Calculated properties

Hg2BrF (space group Cm); r2SCAN+rVV10; mean electron effective mass 0.58 m_e
MgAgCl3 (space group P21/m); r²SCAN; mean electron effective mass 0.40 m_e
Mg2Zn2OTe3 (space group Cm); r2SCAN+D3(BJ)-ATM; mean electron effective mass 0.14 m_e
zinc-blende Si0.5Sn0.5, +0.75% biaxial strain in the (111) plane; GGA-PBEsol (remark: doubtful: the gap is so narrow that the bands may be inverted); mean electron effective mass 0.13 m_e